First-principles data

r²SCAN gives MgTiIrGa (F-43m) an energy above the convex hull of 18 meV/atom, a cohesive energy of the solid of 4.72 eV atom⁻¹, a mass density of 9.30 g/cc and a formation energy per atom including spin-orbit coupling of -0.630 eV atom⁻¹. r2SCAN+rVV10 predicts that Rb2Ag2NpTe4 (C2/m) has an energy above the convex hull of 0.0 meV/atom, a cohesive energy of the solid of 3.49 eV atom⁻¹, a mass density of 6.34 g/cc and a formation energy per atom including spin-orbit coupling of -0.931 eV atom⁻¹. r2SCAN+rVV10 gives Pb2IrBr8 (P-1) an energy above the convex hull of 61 meV/atom, a cohesive energy of the solid of 2.99 eV atom⁻¹, a mass density of 5.80 g/cc and a formation energy per atom including spin-orbit coupling of -0.619 eV atom⁻¹. r2SCAN+rVV10 gives C16H12ClNO2S (Cc) an energy above the convex hull of 259 meV/atom, a cohesive energy of the solid of 5.14 eV atom⁻¹ and a mass density of 1.54 g/cc. r2SCAN+rVV10 gives RbAg2Zn2Br7 (R32) an energy above the convex hull of 144 meV/atom, a cohesive energy of the solid of 2.60 eV atom⁻¹ and a mass density of 3.29 g/cc. r2SCAN+rVV10 predicts that potassium selenide (Pnma) has an energy above the convex hull of 0.0 meV/atom, a cohesive energy of the solid of 2.80 eV atom⁻¹ and a mass density of 2.62 g/cc. Experiment gives K2Se (Fm-3m) a cohesive energy of 2.7 eV per atom (heats of formation). Experiment gives K2Se (cubic, Fm-3m) a density of 2.29 g/cm³ (298 K). r2SCAN+U gives RbCeBe2Cl8 (R-3) an energy above the convex hull of 46 meV/atom and a mass density of 2.78 g/cc. r²SCAN gives LaGa3(BO3)4 (R32) an energy above the convex hull of 12 meV/atom, a cohesive energy of the solid of 6.15 eV atom⁻¹ and a mass density of 4.89 g/cc. r2SCAN+rVV10 predicts that C16H17NO4 (P2_1) has an energy above the convex hull of 140 meV/atom, a cohesive energy of the solid of 5.01 eV atom⁻¹ and a mass density of 1.42 g/cc. r2SCAN+rVV10 predicts that (N2H5)4(P4O12) (P-1) has an energy above the convex hull of 130 meV/atom, a cohesive energy of the solid of 4.05 eV atom⁻¹ and a mass density of 1.90 g/cc. r2SCAN+rVV10 predicts that BaAuCrTe3 (P2_1/m) has an energy above the convex hull of 58 meV/atom, a cohesive energy of the solid of 3.73 eV atom⁻¹, a mass density of 7.40 g/cc and a formation energy per atom including spin-orbit coupling of -0.842 eV atom⁻¹. r2SCAN+rVV10 predicts that C3H6P2O3 (Pmn21) has an energy above the convex hull of 326 meV/atom, a cohesive energy of the solid of 4.25 eV atom⁻¹ and a mass density of 1.71 g/cc. r²SCAN predicts that K2NaLaF6 (P2_1/c) has an energy above the convex hull of 76 meV/atom, a cohesive energy of the solid of 4.71 eV atom⁻¹ and a mass density of 3.34 g/cc. r²SCAN gives scandium selenite (P6_3/m) an energy above the convex hull of 0.0 meV/atom, a cohesive energy of the solid of 4.88 eV atom⁻¹ and a mass density of 3.51 g/cc. r²SCAN gives Na3Al(HPO4)(PO4)(OH) (C2/m) an energy above the convex hull of 0.0 meV/atom, a cohesive energy of the solid of 4.94 eV atom⁻¹ and a mass density of 2.70 g/cc. r²SCAN predicts that SrAg2O2 (I4_1/amd) has an energy above the convex hull of 49 meV/atom, a cohesive energy of the solid of 3.92 eV atom⁻¹ and a mass density of 6.68 g/cc. r²SCAN gives La3NbO4S3 (Pna2_1) an energy above the convex hull of 0.0 meV/atom, a cohesive energy of the solid of 6.52 eV atom⁻¹ and a mass density of 5.56 g/cc. r²SCAN gives Ce6TiSi2S14 (P3) an energy above the convex hull of 0.0 meV/atom, a cohesive energy of the solid of 5.42 eV atom⁻¹ and a mass density of 4.40 g/cc. r2SCAN+rVV10 gives C13H12N4O3S (P2_1/m) an energy above the convex hull of 214 meV/atom, a cohesive energy of the solid of 5.02 eV atom⁻¹ and a mass density of 1.57 g/cc. r2SCAN+rVV10 predicts that Rb2TiIBr5 (I4mm) has an energy above the convex hull of 6 meV/atom, a cohesive energy of the solid of 3.34 eV atom⁻¹, a mass density of 4.18 g/cc and a formation energy per atom including spin-orbit coupling of -1.623 eV atom⁻¹. r²SCAN predicts that Ca2AgIrO6 (P1) has an energy above the convex hull of 57 meV/atom, a cohesive energy of the solid of 4.78 eV atom⁻¹, a mass density of 6.11 g/cc and a formation energy per atom including spin-orbit coupling of -1.670 eV atom⁻¹. r2SCAN+rVV10 gives CsReH2Cl8 (P-1) an energy above the convex hull of 7 meV/atom, a cohesive energy of the solid of 3.08 eV atom⁻¹, a mass density of 3.45 g/cc and a formation energy per atom including spin-orbit coupling of -1.082 eV atom⁻¹. r2SCAN+rVV10 predicts that CsAuI2Br (I4/mmm) has an energy above the convex hull of 0.0 meV/atom, a cohesive energy of the solid of 2.69 eV atom⁻¹, a mass density of 5.79 g/cc and a formation energy per atom including spin-orbit coupling of -0.877 eV atom⁻¹. r²SCAN gives CdBO2(OH) (P2_1/c) an energy above the convex hull of 0.0 meV/atom, a cohesive energy of the solid of 4.84 eV atom⁻¹ and a mass density of 4.72 g/cc.